compound; space group; system; theory; remark; result
Ce2Co5P3; P4mm; -; r²SCAN; -; ΔHf -0.77 eV atom⁻¹
orthorhombic Be2MnO3; Cmc2_1; -; r2SCAN+U+rVV10; -; "density 3.95 g/cc; E_hull (compound itself excluded from the hull) 45 meV per atom"
rutile SnO2; P42/mnm; +2.25% biaxial strain in the (001) plane; PET-MAD-S 1.6 (machine-learned potential); -; "strain energy Es 11.42 meV per atom; mean in-plane normal stress in the tension-positive convention 6.455 GPa"
rhombohedral CdZn2Ga2O6; R3m; cell parameters taken from CdZn2In2O6; PBEsol; doubtful: the gap is so narrow that the bands may be inverted; electron effective mass 0.08 m_0
orthorhombic Nb5W; Cmmm; -; B3LYP; -; ΔHf -0.03 eV atom⁻¹
InGa2As3; Imm2; (100) surface, 8.1 Å film; HSEsol; -; computed bandgap energy 1.62 eV
orthorhombic CrSeCl; Pmmn; -; r²SCAN; -; "hole DOS mass 0.87 m_0; vertical energy spacing from the valence band edge to the next band below 0.30 eV; minimum splitting between the top two valence bands near the VBM 0.25 eV"
AuSbS2; P4mm; sheet, 1 layer; PBE+D3(BJ); -; cleaving energy 0.60 J/m^2